Computed values

| formula | space group | theory | remark | result |
|---|---|---|---|---|
| Zn2SnSiP4 | I-4 | a thermal average over PBEsol's bands (fitted to HSE06's, with spin-orbit coupling) | - | hole transport effective mass m*_σ from HSE06 bands 0.545 mₑ |
| MgAl₂SiN₄ | #121 | r2SCAN meta-GGA | signs depend on the cell's orientation | piezoelectric stress coefficient e14 -0.51 C/m2; piezoelectric stress coefficient e36 -0.83 C/m2 |